Calculated properties

| Formula | Symmetry | Functional | Result |
|---|---|---|---|
| F6 Ge1 Hg3 Te2 | P-3m1, no. 164 | r2SCAN+rVV10 | hole mass (in the ab plane) 1.1 m_e; hole mass (along c) 5.4 m_e |
| 6H-CdI2 | P3m1 | r2SCAN+rVV10 | hole mass (in the ab plane) 1.1 m_e; hole mass (along c) 3.2 m_e |
| Cs3 H5 Mn1 | I4/mcm, no. 140 | r2SCAN | hole mass (in the ab plane) 0.94 m_e; hole mass (along c) 0.81 m_e |
| Ge1 Li2 S4 Zn1 | Pna2$_1$, no. 33 | r2SCAN | hole mass (along a) 0.78 m_e; hole mass (along b) 2.1 m_e; hole mass (along c) 2.6 m_e |
| CsNiInCl6 | P312 | r2SCAN+U+rVV10 | hole mass (in the ab plane) 5.2 m_e; hole mass (along c) 22 m_e |
| Mn3Fe3Te2O16 | P1 | r2SCAN+U | hole mass (along [110]) 1.7 m_e; hole mass (at 11° from [1−10]) 19 m_e |
| Ga2 S2 Se2 Zn1 | C2, no. 5 | r2SCAN | hole mass (along a) 0.29 m_e; hole mass (along b) 1.1 m_e; hole mass (normal to the ab plane) 8.6 m_e |
| Na2Ce2Cl7 | Imm2 | r2SCAN+U | hole mass (along a) 13 m_e |
| manganese(II) aluminate | Imma, no. 74 | r2SCAN+U | hole mass (along b) 1.4 m_e; hole mass (along a) 2.0 m_e |
| O4 Sr1 Tm2 | Pnma, no. 62 | r2SCAN | hole mass (along c) 1.6 m_e; hole mass (along b) 3.0 m_e; hole mass (along a) 4.1 m_e |
| Rb2Fe2O(AsO4)2 | Pnma | r2SCAN+U | hole mass (along b) 0.98 m_e; hole mass (along a) 17 m_e |
| CsNaPdH2 | I4mm | r2SCAN | hole mass (in the ab plane) 0.47 m_e |
| Gd2 I2 Sn1 | P-3m1, no. 164 | r2SCAN+rVV10 | hole mass (in the ab plane) 0.63 m_e; hole mass (along c) 13 m_e |
| In1 P2 Rb3 | P-1, no. 2 | r2SCAN+rVV10 | hole mass (at 16° from a) 0.62 m_e; hole mass (at 10° from [110]) 5.8 m_e |
| MgAl2Se4 | R-3m | r2SCAN+rVV10 | hole mass (in the ab plane) 1.5 m_e |
| manganese(II) metaphosphate | C2/c, no. 15 | r2SCAN+U | hole mass (at 6° from the normal to the ab plane) 28 m_e |
| Sr3MnO5 | I4/mcm | r2SCAN+U | hole mass (in the ab plane) 6.7 m_e; hole mass (along c) 1.9 m_e |
| Br6 Cd1 Hg1 Na2 | R3, no. 146 | r2SCAN+rVV10 | hole mass (in the ab plane) 2.4 m_e; hole mass (along c) 1.7 m_e |
| C$_{13}$H$_{13}$N$_3$OS | P2$_1$, no. 4 | r2SCAN+rVV10 | hole mass (at 12° from a) 4.2 m_e; hole mass (along b) 5.0 m_e; hole mass (at 12° from the normal to the ab plane) 8.8 m_e |
| chromium diselenide | R3m, no. 160 | r2SCAN+rVV10 | hole mass (in the ab plane) 1.5 m_e; hole mass (along c) 0.48 m_e |
| Cl1 O4 Y3 | Cmcm, no. 63 | r2SCAN | hole mass (along a) 1.5 m_e; hole mass (along b) 2.0 m_e; hole mass (along c) 5.3 m_e |
| RbCu$_2$(CN)$_3$·H$_2$O | P2$_1$/c, no. 14 | r2SCAN+rVV10 | hole mass (along [10−1]) 1.7 m_e; hole mass (along b) 2.0 m_e; hole mass (at 29° from [101]) 46 m_e |
| Ga1 N5 Sr6 | P6$_3$/mcm, no. 193 | r2SCAN | hole mass (in the ab plane) 2.6 m_e; hole mass (along c) 3.4 m_e |
| Ag1 F4 Pb1 | I4/mcm, no. 140 | r2SCAN | hole mass (in the ab plane) 3.8 m_e; hole mass (along c) 4.4 m_e |